Q: What does r²SCAN give for NaAgSnO3 (space group C2/m)?
A: The total magnetic moment is 0.00 μB per formula unit.

Task: estimate the r²SCAN result for manganese platinum oxide (MnPtO4) (space group Fdd2).
Answer: total magnetic moment 0.00 μB per formula unit

Task: estimate the r²SCAN+rVV10 result for Cs2Se (space group Fdd2).
Answer: total magnetic moment 0.00 μB per formula unit

Q: What does r²SCAN give for Na2FeAgAs2 (space group P-4m2)?
A: The total magnetic moment is 0.00 μB per formula unit.

Task: estimate the r²SCAN result for Cs4OsO4 (space group C2/m).
Answer: total magnetic moment 0.00 μB per formula unit

Q: What does r²SCAN give for NaBa2InBi4 (space group Cm)?
A: The total magnetic moment is 0.00 μB per formula unit.

Task: estimate the r²SCAN result for iron platinum scandium oxide (FePt15Sc16O56) (space group C2/m) (remark: the magnetic order is undecided).
Answer: total magnetic moment 4.00 μB per formula unit

Q: What does r²SCAN give for LuTiSiH (space group P4/nmm)?
A: The total magnetic moment is 0.86 μB per formula unit.

Task: estimate the r²SCAN+rVV10 result for strontium osmium silicide (SrOsSi) (space group P4/nmm).
Answer: total magnetic moment 0.00 μB per formula unit

Task: estimate the PBE+U result for copper nickel vanadium oxide (CuNiV2O7) (space group C2).
Answer: total magnetic moment 0.00 μB per formula unit

Q: What does r²SCAN give for Nb2V3Si4 (space group P21/c)?
A: The total magnetic moment is 0.00 μB per formula unit.

Q: What does r²SCAN give for the Na-Zn-Al compound Na2Zn9Al8 (space group R-3m)?
A: The total magnetic moment is 0.00 μB per formula unit.

Q: What does r²SCAN+rVV10 give for the Fe-Ni compound Fe7Ni2 (space group P-31m) (remark: another spin order may be lower)?
A: The total magnetic moment is 21.14 μB per formula unit.

Task: estimate the HSEsol result for zinc titanium ruthenium oxide (Zn15Ti16RuO48) (space group R3).
Answer: total magnetic moment 0.00 μB per formula unit

Q: What does r²SCAN give for CsY3Zn4Te2 (space group P-6m2)?
A: The total magnetic moment is 0.00 μB per formula unit.

Q: What does r²SCAN give for Ni6Pt5 (space group P1)?
A: The total magnetic moment is 6.97 μB per formula unit.

Task: estimate the r²SCAN+rVV10 result for thallium gallium uranium bromide (TlGa2UBr8) (space group P2/m).
Answer: total magnetic moment 0.00 μB per formula unit

Q: What does r²SCAN give for Sr2La2Cr3SbO12 (space group C2/m) (remark: the magnetic order is undecided)?
A: The total magnetic moment is 3.0 μB per formula unit.

Task: estimate the HSE06 result for Fe3PdNi6 (space group P21/m) (remark: another spin order may be lower).
Answer: total magnetic moment 14.71 μB per formula unit

Q: What does LDA give for nickel gallium oxide (NiGaO3) (space group P6_3/mmc) (remark: another spin order may be lower)?
A: The total magnetic moment is 1.0 μB per formula unit.

Task: estimate the r²SCAN+U result for calcium chromium niobium oxide (Ca2CrNbO6) (space group I4/m).
Answer: total magnetic moment 0.00 μB per formula unit

Task: estimate the r²SCAN result for gadolinium yttrium oxide (Gd5Y3O12) (space group I2_12_12_1) (remark: the magnetic order is undecided).
Answer: total magnetic moment 7.0 μB per formula unit

Q: What does r²SCAN+rVV10 give for Zn3ONBr (space group P3m1)?
A: The total magnetic moment is 0.00 μB per formula unit.

Q: What does AM05 give for Fe4Se3Te (space group Pmm2) (remark: another spin order may be lower)?
A: The total magnetic moment is 7.46 μB per formula unit.